Computed values

Q: What does B3LYP give for LiCa3OsO6 (R-3c) (remark: in its own antiferromagnetic order)?
A: The magnetic moment is 0.00 μB/formula unit.

Task: estimate the r2SCAN+rVV10 result for FrNpTe₂ (P6₃/mmc).
Answer: magnetic moment 4.0 μB/formula unit

Task: estimate the DFT (PBEsol) result for SmLa₂O₄Cl (P4/mmm) (remark: another spin order may be lower).
Answer: magnetic moment 5.00 μB/formula unit

Task: estimate the DFT (r2SCAN) result for ZrMnSb (Pnma).
Answer: magnetic moment 0.00 μB/formula unit

Q: What does r2SCANh give for YAB (YAl3(BO3)4) (R32)?
A: The magnetic moment is 0.00 μB/formula unit.

Task: estimate the DFT (r2SCAN) result for Zr₂Ni₃Rh₃ (Pmmm).
Answer: magnetic moment 1.82 μB/formula unit

Q: What does DFT (r2SCAN) give for CsCu2ClF5 (Cc)?
A: The magnetic moment is 0.00 μB/formula unit.

Task: estimate the DFT (r2SCAN) result for CdHf₃N₄ (Pm-3m).
Answer: magnetic moment 0.00 μB/formula unit

Q: What does DFT (r2SCAN) give for AgNO2 (Imm2)?
A: The magnetic moment is 0.00 μB/formula unit.

Task: estimate the DFT (r2SCAN) result for Hf₃Ru₄In (R-3m).
Answer: magnetic moment 0.00 μB/formula unit

Task: estimate the DFT (r2SCAN) result for Cr₂Mn₂SiB₄ (Immm) (remark: the magnetic order is undecided).
Answer: magnetic moment 4.07 μB/formula unit

Task: estimate the DFT (r2SCAN) result for BaSrLa₄O₈ (Pmc2₁).
Answer: magnetic moment 0.00 μB/formula unit

Task: estimate the DFT (r2SCAN) result for HfGeO3 (R-3).
Answer: magnetic moment 0.00 μB/formula unit

Task: estimate the DFT (r2SCAN) result for ThCr2Si2-type SmCo₂Si₂ (remark: 4f moments left out).
Answer: magnetic moment 0.00 μB/formula unit

Q: What does r2SCAN+rVV10 give for Y₈C₁₂N₂(N₂)₇(CN₂)₁₂ (P3)?
A: The magnetic moment is 0.00 μB/formula unit.

Task: estimate the DFT (r2SCAN) result for Ga₂Si₉O₂₀ (I-4).
Answer: magnetic moment 0.00 μB/formula unit

Q: What does DFT (r2SCAN) give for Sc8Zn3B12 (Imm2) (remark: the magnetic order is undecided)?
A: The magnetic moment is 0.15 μB/formula unit.

Q: What does PBE+U give for GdCoSn₄ (Pmma) (remark: another spin order may be lower)?
A: The magnetic moment is 7.40 μB/formula unit.

Q: What does r2SCAN+rVV10 give for Rb2Sn2O3 (P21)?
A: The magnetic moment is 0.00 μB/formula unit.

Q: What does DFT (PBE) give for Nb₂Se₃S₃ (Pm)?
A: The magnetic moment is 0.00 μB/formula unit.

Task: estimate the r2SCANh result for barium indate (I422).
Answer: magnetic moment 0.00 μB/formula unit

Task: estimate the DFT (PBEsol) result for Cs₃Sc₈Th₃Se₁₆ (P3m1).
Answer: magnetic moment 0.00 μB/formula unit

Q: What does DFT (r2SCAN) give for Sc₂Hg₃In₃ (Pmmm)?
A: The magnetic moment is 0.00 μB/formula unit.

Q: What does r2SCAN+SOC give for Fe₈Pt (I4/mmm)?
A: The magnetic moment is 22.00 μB/formula unit.